Computed values

With r2SCAN, we obtain for a chemically disordered alloy of Nb₃Te₀.₅Bi₀.₅ (space group Pm-3n) a mixing energy of -5.0 meV per atom, a regular-solution coefficient of the mixing energy of -0.080 eV per shared site, a mass density of 9.92 g/cm^3 and a departure of the cell volume from Vegard's law (positive if larger) of -0.1 %. Calculations on Rb₂UTe₃ (space group C2/m) with r2SCAN+rVV10 yield a distance between the nearest uranium and tellurium atoms of 3.10 angstrom and a distance between the nearest rubidium and tellurium atoms of 3.46 angstrom. With r2SCAN+D3(BJ)-ATM, we obtain for Ga₄N₃As (space group P3m1) ((10-10)-plane biaxial strain: +1.5%) a density of states within about 0.2 eV of the Fermi energy of 0.093 states/eV per atom and a half-trace of the in-plane stress tensor (compression negative) of 3.776 GPa. Calculations on Cs₂PdSb₂ (space group Cmcm) with r2SCAN+rVV10 shifted to the HSE06 gap yield a calculated absorption edge offset above Eg of 0.22 eV, a direct absorption edge (α = 10 μm⁻¹) of 1.66 eV, a direct optical absorption coefficient α at λ = 589 nm of 39 per μm and a η_max of an ideal 0.5 μm thick solar cell (direct transitions only) of 26.0 %. With r2SCAN, we obtain for Ba2Ag2Ga3 (space group C2/m) a density of states at the Fermi level of 0.52 per eV per atom. With r2SCAN+U, we obtain for K₂ZnV₂O₇ (space group P-42₁m) an enthalpy of formation of -2.33 eV per atom. Calculations on a Ta₂MoCrN₄(11-20) slab (space group P-6m2) (5.7 Å thick) with HSE12s (remark: doubtful: the result may have an error that comes from the set-up or the analysis) yield a highest spin moment of any atom of 3.075 Bohr magnetons. With PBEsol, we obtain for NbMn₂Ga (space group Fm-3m) a θD from the mean sound velocity of 477.3 K. Calculations on L21 ScCu₂In with r2SCAN yield an ε2 at 0.5 eV excluding the intraband (Drude) term of 21, an ε2 at 0.75 eV excluding the intraband (Drude) term of 13, an ε2 at 1 eV excluding the intraband (Drude) term of 12, an ε2 at 1.25 eV excluding the intraband (Drude) term of 25, an ε2 at 1.5 eV excluding the intraband (Drude) term of 24 and an ε2 at 2 eV excluding the intraband (Drude) term of 15. Calculations on ordered LaGa₀.₅Al₀.₅O₃ (space group C2/m) (temperature: 600 K) with r2SCAN yield a median mean free path of heat-carrying phonons of 1.9 nm, a median heat-carrier speed of 3.1 km s⁻¹ and a τ_median of heat-conducting phonons of 0.92 ps. With r2SCAN+rVV10, we obtain for Hg₂AsF₆ (space group P321) an incompressibility of 21 GPa. With HSE06, we obtain for the Mg-F pair (Mg_Si–Fᵢ) in 4H-SiC (space group P6₃mc) a binding energy of the complex for p-type limit, EF = Ev (positive = bound) of 1.68 eV, a binding energy of the complex for EF = Ev + Eg/2 (positive = bound) of 1.03 eV, a binding energy of the complex for n-type limit, EF = Ec (positive = bound) of -0.45 eV and a binding energy of the complex for neutral defects (positive = bound) of 3.42 eV. With rev-vdW-DF2, we obtain for LuRu₃B (space group Pm-3m) a density of states within about 0.2 eV of the Fermi energy of 1.396 states/eV per atom. With HSE06+SOC, we obtain for Ba₂Cd₂As₃ (space group C2/m) an intrinsic electron or hole concentration at 600 K of 8.5e+16 cm⁻³ and an intrinsic electron or hole concentration at 900 K of 1.3e+18 cm⁻³. With r2SCAN+rVV10, we obtain for the P4₂/mnm RuO₂(110)/Fm-3m CdF₂(110) interface, coincidence cell 2 (remark: this method failed a lab check: work of separation) an ideal work of separation (W_sep) of 0.994 J m⁻². Calculations on Li2EuGeO2S2 (space group C2) with r2SCAN yield an E_hull of 78 meV per atom, a cohesive energy of the solid of 4.47 eV per atom and a mass density of 4.19 g/cm^3. Experiment gives SiO2 (amorphous) an electronic permittivity of 2.13. Experiment gives SiO2 (amorphous, vitreous silica) a refractive index of 1.45. Experiment gives SiO2 (quartz, P3121) a size of the birefringence of 0.009 (amethyst quartz). With r2SCAN, we obtain for SiO₂ (space group C222) a high-frequency dielectric constant ε∞ of 1.95, a phonon contribution to the static permittivity of 1.36, an index of refraction (n) of 1.40, a Δn of 0.024, a reflectance R (hν < Eg) of 0.027 and an electronic contribution to the polarizability of 3.00 Å³ per formula unit. With r2SCAN, we obtain for ordered Rb₀.₂₅Li₀.₇₅ZnF₃ (space group Im-3) a volume of 11.2 A^3/atom. With r2SCAN, we obtain for Pd2CuGa6 (space group P-3m1) a CIE 1976 lightness of 83, a CIELAB a* of 8, a b* of -5 and a CIELAB chroma of 9. Calculations on Sr₂Cu₂ZnO₂S₂ (space group I4/mmm) with r2SCAN yield a square root of the c-axis mean-square displacement (MSD) of Sr at 298 K of 0.085 angstrom, a u_rms,⊥c(Sr, 298 K) of 0.086 angstrom, a square root of the c-axis mean-square displacement (MSD) of Cu at 298 K of 0.128 angstrom, a u_rms,⊥c(Cu, 298 K) of 0.154 angstrom, a square root of the c-axis mean-square displacement (MSD) of Zn at 298 K of 0.149 angstrom and a u_rms,⊥c(Zn, 298 K) of 0.066 angstrom. With r2SCAN+rVV10, we obtain for Ba₅Sb₃F (space group I4/mcm) (temperature: 300 K) an upper cut-off frequency enclosing 50% of the integrated spectral thermal conductivity κ(ω) for 100 nm grains of 36 1/cm and an upper cut-off frequency enclosing 90% of the integrated spectral thermal conductivity κ(ω) for 100 nm grains of 104 1/cm. Calculations on La₂EuPt₃Pb₃ (space group Amm2) with r2SCAN yield a plasma frequency ωp of 2.00 eV, an rms band velocity at the Fermi level of 2.89 ×10⁵ m/s, a ρλ of 38.9 ×10⁻¹⁶ Ω m², a minimum plasma frequency of 1.67 eV, a largest principal plasma frequency of 2.37 eV and a resistivity scaling figure of merit ρλ for the best axis of 29.0 ×10⁻¹⁶ Ω m². Calculations on Ba₂Ag₂SeTeCl₂ (space group P4mm) with PBEsol yield a lowest zone-center optical phonon frequency (negative if imaginary) of 13.78 1/cm, a ⟨ε∞⟩ of 6.692 and a directionally averaged long-wavelength refractive index of 2.587. With r2SCAN, we obtain for Hf2V3Pt (space group R-3m) a plasma frequency ωp of 3.14 eV, an rms band velocity at the Fermi level of 2.71 ×10⁵ m/s, a ρλ of 14.6 ×10⁻¹⁶ Ω m², a minimum plasma frequency of 2.50 eV, a largest principal plasma frequency of 3.42 eV and a resistivity scaling figure of merit ρλ for the best axis of 12.7 ×10⁻¹⁶ Ω m².